Computed values

According to r²SCAN+U linear response, NiFe2F8 (C2) (transition: Néel) has a mean-field Néel temperature by linear response of 450 K.